r2SCAN+rVV10 predicts that BaSr2As2 (P-3m1) (at 300 K) has a phonon frequency below which 50% of the heat is carried for a grain size of 100 nm of 50 cm-1 and a phonon frequency below which 90% of the heat is carried for a grain size of 100 nm of 136 cm-1. r2SCAN+rVV10 predicts that RhSb3S8 (R-3m) has a single-layer strain on separation from the parent crystal of -0.2 %, a bulk layer spacing d of 5.79 Å and a shortest interlayer contact of 3.43 Å. r2SCAN+U shifted to the HSE06 gap gives CaMn(SO4)2 (P-3m1) a n(E ⊥ c) at 589 nm of 1.63 and a refractive index n in the crystallographic c direction at λ = 589 nm of 1.65. DFT-r2SCAN predicts that ZrTi2H4 (Fd-3m) has an electric field gradient Vzz at Zr of 0.00 ×10²¹ V/m², an electric field gradient Vzz at Ti of -3.24 ×10²¹ V/m², a quadrupole asymmetry parameter for titanium of 0.00, a Ti quadrupolar coupling magnitude of 19.4 MHz, a highest zero-field quadrupole resonance frequency of the Ti nuclei of 4.15 MHz and an electric field gradient Vzz at H of 0.28 ×10²¹ V/m². r2SCAN+rVV10 predicts that BiCuSe3 (C2/m) has a DOS at EF with SOC of 0.33 per eV per atom. r2SCAN+rVV10 predicts that Au2GeTe2 (P21/c) has an electron effective mass m* of 0.47 m₀. r2SCAN+rVV10 predicts that P4/nmm LaOF(100) on P-4m2 AlInP2(100) [zincblende (110)] has an interfacial work of separation of 1.92 J m-2, a shortest distance across the interface of 1.79 Å and an interfacial dipole shift of -3.01 eV. rev-vdW-DF2 gives CrSiO3 (Pmma) (remark: not the ground state) an atomic volume of 12.3 Å³/atom. r2SCAN+U predicts that molybdenum(III) oxide (Fddd) has a maximum local magnetic moment of 1.73 μ_B and a saturation magnetisation μ_0M_s of 0.00 T. r2SCAN+rVV10 gives a two-dimensional structure of InSnCrF6 (P3) (1 layer) (remark: doubtful) a cleaving energy of 0.38 J m-2. DFT-r2SCAN predicts that bixbyite neodymium oxide has a K/G of 2.53, a compressional wave velocity of 5.60 km/s, a transverse speed of sound of 2.85 km/s, a Debye velocity of 3.19 km/s, a θD of 368 K and a minimum phonon thermal conductivity of 0.94 W m-1 K-1. DFT-r2SCAN gives silver pyrosulfate (P-1) an elastic stiffness constant C44 of 10.1 GPa, an elastic stiffness constant C55 of 6.3 GPa, an elastic stiffness constant C66 of 10.2 GPa, an elastic stiffness constant C14 of 2.5 GPa, an elastic stiffness constant C15 of -1.3 GPa and an elastic stiffness constant C16 of 0.6 GPa. DFT-r2SCAN predicts that AcRuTlH6 (P3m1) has a me* (DOS) of 3.5 m₀, an effective density of states at the conduction band edge at 300 K of 1.6e+20 cm⁻³, a spacing of the two lowest CBs of 0.53 eV, a hole effective mass of 0.85 m₀, a hole DOS effective mass of 2.5 m₀ and an effective valence band density of states (300 K) of 9.8e+19 cm⁻³. GW (G₀W₀@r2SCAN) gives Sr4N2Se (Cmcm) a calculated minimum direct band gap of 1.137 eV. r2SCAN+rVV10 predicts that gadolinium iodide (C2/m) has a modulus of the Gd atomic spin moment with SO coupling of 6.98 μ_B. PET-OMAD-S (machine-learned potential) gives Ti2Co3Ir (R-3m) (+3.38% shear strain between [11-20] and [0001]) an E_strained − E_unstrained of 5.384 meV per atom and a shear stress of 4.004 GPa.